formula  symmetry  method  remark  result
GeO₆Ti₂  C222  PBE+U  -  conventional cell volume (18 atoms) 358.8 Å³
NiPt  I41/amd  GGA-PBE  -  conventional cell volume (8 atoms) 107.5 Å³
carborundum  P6₃/mmc  r²SCAN  -  conventional cell volume 253.0 Å³; number of atoms in the cell 24; volume per atom 10.54 Å³
wurtzite gallium(III) nitride  -  PET-MAD-S 1.6 (machine-learned potential)  -  conventional cell volume 45.48 Å³; number of formula units Z 2; volume per atom 11.37 Å³
calcium acetylide  I4/mmm  SevenNet-0+D3(BJ) (machine-learned potential)  -  conventional cell volume (Z = 2) 93.78 Å³
Ba2Sr2AsSbI2  P2/m  HSE  -  conventional cell volume 334.0 Å³; number of formula units Z 1; volume per atom 41.75 Å³
HfSi2N4  Pm  GGA-PBE  -  conventional cell volume 175.5 Å³; number of atoms in the cell 14; volume per atom 12.53 Å³
CaCdF₆Pb  P4/nmm  r²SCAN+rVV10  -  conventional cell volume (Z = 2) 257.6 Å³; volume per atom 14.31 Å³
Mg₂O₅Sn₃  R3m  SevenNet-0 (machine-learned potential)  -  conventional cell volume (hexagonal axes) 514.7 Å³; number of atoms in the cell 30
BrHHfSe  R3m  rVV10  -  conventional cell volume (hexagonal axes) 231.1 Å³; number of formula units Z 3
HfNb₃S₈  P3̄m1  PBE+D3(BJ)  -  conventional cell volume 227.3 Å³; number of atoms in the cell 12
Ca2SeS  P4/mmm  GGA-PBE  -  conventional cell volume 100.7 Å³; number of formula units Z 1
MgO₄PtTi  Imma  MACE-MPA-0 (machine-learned potential)  -  conventional cell volume 339.4 Å³; number of atoms in the cell 28
Ga₂In₆S₇Se  R3m  r²SCAN+rVV10  -  conventional cell volume (hexagonal axes) 1231 Å³; number of atoms in the cell 48
BaCu₂Ge₂La  P3̄m1  DFT-LDA  -  conventional cell volume 135.2 Å³; number of atoms in the cell 6
BrI  Cmcm  r²SCAN+D3(BJ)  -  conventional cell volume 298.0 Å³; number of formula units Z 4
Ca₂CoNi₂  C2/m  GGA-PBEsol  not the ground state  conventional cell volume (Z = 2) 173.2 Å³; volume per atom 17.32 Å³
Ag₂Br₂Cl₃Cs₃  I4/mmm  HSE  -  conventional cell volume 760.3 Å³; number of atoms in the cell 20
BiSbO4  P2/c  r²SCAN  -  conventional cell volume (12 atoms) 163.0 Å³; volume per atom 13.58 Å³
Ba(VO)2(AsO4)2  Cc  r²SCAN+U  -  conventional cell volume (120 atoms) 1573 Å³; volume per atom 13.11 Å³
RbSe₄  Pbcm  r²SCAN+rVV10  -  conventional cell volume (80 atoms) 2485 Å³
Sr2NbRuO6  I4/m  SevenNet-0 (machine-learned potential)  -  conventional cell volume 260.0 Å³; number of atoms in the cell 20
Lu₃N₃O₄Si₂  I4̄m2  r²SCAN  -  conventional cell volume 242.8 Å³; number of formula units Z 2
CoCuSnBi  P3m1  r²SCAN  -  conventional cell volume 74.70 Å³; number of atoms in the cell 4